Calculated properties

DFT (r2SCAN) predicts that orthorhombic yttrium tungsten boride YWB4 [Pbam, orthorhombic] has a Debye velocity vD of 5.48 km/s, a maximum speed of sound in any direction of 7.93 km/s, a min. single-crystal sound speed (all directions) of 4.69 km/s, a polycrystalline specific acoustic impedance ρv_L of 64.4 MRayl and a Cahill–Watson–Pohl κL,min at room temperature of 1.52 W/m·K.